Computed values

| Formula | Space group | Functional | Remark | Result |
|---|---|---|---|---|
| HfTaTc | Cmcm, no. 63 | DFT-r2SCAN | - | conventional cell volume 211.6 Å³; number of atoms in the cell 12 |
| tetraindium tritelluride | Pnnm, no. 58 | r2SCAN+rVV10 | - | conventional cell volume (28 atoms) 898.5 Å³; volume per atom 32.09 Å³ |
| NaMg₁₄Ta | P6̄m2, no. 187 | SCAN | - | conventional cell volume 353.6 Å³; number of formula units Z 1 |
| Ba₂FeMoSe₆ | I4/m, no. 87 | DFT-PBEsol | doubtful | conventional cell volume (Z = 2) 487.5 Å³ |
| SrZrAs₂ | P6₃/mmc, no. 194 | DFT-PBEsol | - | conventional cell volume (Z = 2) 192.5 Å³ |
| nickel niobate | P4̄2₁m, no. 113 | DFT-PBEsol | - | conventional cell volume (Z = 2) 200.6 Å³ |
| CaCu₂F₆ | C2/m, no. 12 | DFT-r2SCAN | - | conventional cell volume (Z = 2) 242.3 Å³ |
| Yb2Sb4O8BrCl | I4/mmm | SevenNet-0 (machine-learned potential) | - | conventional cell volume 507.0 Å³; number of formula units Z 2; volume per atom 15.84 Å³ |